Computed values

| formula | space group | theory | average effective mass of holes with the HSE06 hybrid functional [m₀] |
|---|---|---|---|
| tetragonal Cu₂MgSiTe₄ | I4̄2m | HSE06 with spin-orbit coupling where it matters, averaged at 300 K, over all directions | 0.45 |